Calculated properties

When rhombohedral ordered Hg0.5Cd0.5Se (R3m) is calculated with r2SCAN+rVV10, the opaque-surface solar absorptance α_sol is 74 %, the light transmittance τ_v of a 10 nm layer is 62 %, the spectral extent of optical hyperbolicity is 0.00 eV and the mean imaginary part of the interband dielectric function from 800 to 2500 nm is 2.8. When Sr4AgAuN2 (Amm2) is calculated with DFT (r2SCAN), the opaque-surface solar absorptance α_sol is 59 %, the light transmittance τ_v of a 10 nm layer is 39 %, the spectral extent of optical hyperbolicity is 0.30 eV and the mean imaginary part of the interband dielectric function from 800 to 2500 nm is 7.4. When CuZnP (R3m) is calculated with DFT (r2SCAN), the opaque-surface solar absorptance α_sol is 62 %, the light transmittance τ_v of a 10 nm layer is 39 %, the spectral extent of optical hyperbolicity is 0.00 eV and the mean imaginary part of the interband dielectric function from 800 to 2500 nm is 2.3. When HfSe5 (Cmcm) is calculated with r2SCAN+rVV10, the opaque-surface solar absorptance α_sol is 57 %, the light transmittance τ_v of a 10 nm layer is 39 %, the spectral extent of optical hyperbolicity is 0.00 eV and the mean imaginary part of the interband dielectric function from 800 to 2500 nm is 20. When rhombohedral ordered Y2Sn0.75Ge0.25Te (R-3m) is calculated with r2SCAN+rVV10, the opaque-surface solar absorptance α_sol is 60 %, the light transmittance τ_v of a 10 nm layer is 39 %, the spectral extent of optical hyperbolicity is 0.00 eV and the mean imaginary part of the interband dielectric function from 800 to 2500 nm is 14.